Simulation summary

Mg3MoN4 (magnesium molybdenum nitride) (No. 121) by r2SCAN -> unit cell volume 205.6 Å³, number of atoms in the cell 16